DFT results

## Lu$_3$Pt$_5$Al in P$\bar{6}$2m, hexagonal, spin-restricted
DFT-PBE results
theoretical density: 15.06 g/cc
cohesive energy: 6.03 eV/atom
DOS at the Fermi level: 0.57 per eV per atom

## LuPuO$_4$ in P4/mmm, tetragonal
DFT (r2SCAN) results
theoretical density: 11.00 g/cc
cohesive energy: 6.61 eV/atom

## alpha-Cs2MoO4 in Pnma
the Bethe-Salpeter equation (on r2SCAN's bands) results
BSE-calculated electron–hole binding energy of the lowest-lying spin-singlet exciton: 3.072 eV
offset above S$_1$ of the lowest singlet exciton that is not optically dark: 332 meV
singlet–triplet energy gap ΔE$_{ST}$: 417.0 meV

## B2 cobalt aluminide in Pm$\bar{3}$m, cubic, ε_[001] = -2%, uniaxial
DFT (r2SCAN) results
atomic volume: 11 Å3/atom

## YbTaB2 in Amm2
DFT (r2SCAN) results
theoretical density: 11.23 g/cc
E$_{compound}$ − E$_{competing}$ phases: 252 meV/atom
cohesive energy: 5.97 eV/atom
DOS at the Fermi level: 0.83 per eV per atom

## Nb3O6N in Imm2
DFT (r2SCAN) results
theoretical density: 4.74 g/cc
E$_{compound}$ − E$_{competing}$ phases: 70 meV/atom
cohesive energy: 6.66 eV/atom

## wurtzite AlN in P63mc, +1% biaxial strain in the (0001) plane, other dimensions held
DFT-PBEsol results
average distance from each atom to its closest neighbor: 1.907 Å
shortest N–neighbor distance in the first coordination shell: 1.907 Å
longest N–neighbour distance in the first coordination sphere: 1.913 Å

## B1 lanthanum monotelluride
r2SCAN+rVV10 results
enthalpy of formation: -1.8 eV/atom
experiment: formation enthalpy = -279.2 kJ/mol (298 K, Knudsen effusion mass spectrometry)

## TiOF in Pmmn
DFT (r2SCAN) results
E$_{compound}$ − E$_{competing}$ phases: 70 meV/atom

## SrAlSi in P6$_3$/mmc, hexagonal
r2SCAN, for the best-conducting or the mean polarisation results
photon energy at which the interband ε$_2$ reaches 1 for the best-conducting or the mean polarization: 0.62 eV

## HfZr$_4$SnSb$_3$ in C2/m, monoclinic
DFT (r2SCAN) results
theoretical density: 8.56 g/cc
cohesive energy: 5.16 eV/atom
DOS at the Fermi level: 0.59 per eV per atom

## MnNbBr6 in R-3, u: 5.6, double counting: following, kelvin: 600
PBEsol+DMFT at 600 K with U = 5.6 eV, paramagnetic results
band gap of the paramagnetic state from DMFT: 0.0 eV
max. long-lived local moment m$_z$ (DMFT, PM phase): 4.8 μ_B
largest unscreened (instantaneous) local moment along one axis within DMFT: 4.84 μ_B